{"compound": "molybdenum manganese aluminum arsenide MoMn3AlAs4", "space_group": "No. 8", "method": "r2SCAN+rVV10", "remark": "the magnetic order is undecided", "max. atomic moment [μ_B]": 3.97, "μ0M [T]": 0.73, "magnitude of the spin polarization at the Fermi level [%]": 14, "energy of the lowest non-ferromagnetic order relative to the ferromagnetic state [meV per magnetic atom]": -1}
{"compound": "yttrium tantalum oxide Y6TaO12", "space_group": "No. 148", "method": "r²SCAN", "max. atomic moment [μ_B]": 0.16, "μ0M [T]": 0.05, "magnitude of the spin polarization at the Fermi level [%]": 100, "energy of the lowest non-ferromagnetic order relative to the ferromagnetic state [meV per magnetic atom]": 15}
{"compound": "K2AgF4", "space_group": "P21/c", "method": "r²SCAN", "remark": "the magnetic order is undecided", "max. atomic moment [μ_B]": 0.56, "μ0M [T]": 0.10}
{"compound": "manganese iron nitride Mn2FeN2", "space_group": "No. 139", "method": "r²SCAN", "max. atomic moment [μ_B]": 3.38, "μ0M [T]": 0.00, "magnitude of the spin polarization at the Fermi level [%]": 0.00, "energy of the lowest non-ferromagnetic order relative to the ferromagnetic state [meV per magnetic atom]": -211.1}